Computed values

Crystal  Space group  Method  Theoretical energy band gap [eV]
cubic Ca2NF (calcium nitride fluoride)  No. 227  GW (G0W0@r2SCAN)  3.6